Computed values

With r2SCAN meta-GGA, we obtain for Ga4AlN4As [I-4m2] (at 5 GPa) a N(E) within ~0.2 eV of EF of 0.067 states/eV per atom. With AM05, we obtain for Ti3Pt2PdZn2Al [Amm2] a N(E) within ~0.2 eV of EF of 0.629 states/eV per atom. Calculations on the hafnium cobalt copper germanide Hf2CoCuGe2 [P3m1] with SCAN+rVV10 yield a N(E) within ~0.2 eV of EF of 0.235 states/eV per atom. Calculations on YCu2Sn2 [P4/nmm] (+2% biaxial strain in the (001) plane) with rMS-RPBEl (remark: doubtful) yield a N(E) within ~0.2 eV of EF of 0.312 states/eV per atom. Calculations on Hf6TeSe3 [Amm2] with optB88-vdW yield a N(E) within ~0.2 eV of EF of 0.365 states/eV per atom. Calculations on Ti2ZrSe2Te4 [P3m1] (-1.6% biaxial strain in the (0001) plane) with HSE06 hybrid DFT yield a N(E) within ~0.2 eV of EF of 0.184 states/eV per atom. With r2SCAN meta-GGA, we obtain for beta-Zr [Im-3m] a N(E) within ~0.2 eV of EF of 1.774 states/eV per atom and an average electron speed at the Fermi level of 4.105 10⁵ m/s. With DFT-LDA, we obtain for the copper zirconium phosphide CuZrP2 [P4/nmm] (external pressure of 6 GPa) a N(E) within ~0.2 eV of EF of 0.321 states/eV per atom. With r2SCAN+SOC, we obtain for the (101) surface of Nb8Au [I4/mmm] (12.7 Å film) a N(E) within ~0.2 eV of EF of 0.962 states/eV per atom. With DFT-LDA, we obtain for intermetallic MgLa2Y [P4/mmm] a N(E) within ~0.2 eV of EF of 1.138 states/eV per atom and an average electron speed at the Fermi level of 3.121 10⁵ m/s. With r2SCAN meta-GGA, we obtain for intermetallic WNb5Al2 [P-4m2] (using the WMo5Al2 cell parameters) a N(E) within ~0.2 eV of EF of 1.117 states/eV per atom. With DFT (PBEsol), we obtain for MoRh2Pt [Pmm2] (+2.25% uniaxial strain along [010], other dimensions held) a N(E) within ~0.2 eV of EF of 1.086 states/eV per atom, an average electron speed at the Fermi level of 3.520 10⁵ m/s, an elastic strain energy of 10.87 meV/atom and a uniaxial stress (+ tensile, − compressive) of 10.73 GPa. Calculations on the hafnium titanium carbide Hf2TiC2 [C2/m] with BEEF-vdW yield a N(E) within ~0.2 eV of EF of 0.382 states/eV per atom. With HSE06 hybrid DFT, we obtain for the gallium aluminum carbide GaAl2C [P63/mmc] a N(E) within ~0.2 eV of EF of 0.135 states/eV per atom. With DFT (PBEsol), we obtain for intermetallic NbZn2Co [P4/mmm] a N(E) within ~0.2 eV of EF of 0.819 states/eV per atom and an average electron speed at the Fermi level of 3.752 10⁵ m/s. With MS1, we obtain for intermetallic CaTi2Cu3 [P4/mmm] a N(E) within ~0.2 eV of EF of 0.704 states/eV per atom, a spin polarization near the Fermi level of 10.02 % and a maximum local spin moment of 0.615 Bohr magnetons.